With HISS, we obtain for delta′-niobium mononitride (-1.5% [1-100] uniaxial strain) a lowest optical phonon frequency at Γ (imaginary shown as negative) of 186.6 cm^-1. With DFT-r2SCAN, we obtain for Rb4RuO4 (C2/m) a lowest optical phonon frequency at Γ (imaginary shown as negative) of 74.19 cm^-1. With SevenNet-l3i5 (machine-learned potential), we obtain for MnInAl (P42/mmc) (remark: not the ground state) a lowest optical phonon frequency at Γ (imaginary shown as negative) of 37.88 cm^-1. In experiments on unstrained HfO2 (phase not stated), the electronic permittivity is 4 (from refractive index squared) and the refractive index is 1.95 (infrared). With DFT-r2SCAN, we obtain for OII-hafnium dioxide (+2.4% equibiaxial strain in (001)) a lowest optical phonon frequency at Γ (imaginary shown as negative) of 81.38 cm^-1, an average high-frequency dielectric constant of 5.337 and a long-wavelength index of refraction (isotropic average) of 2.310.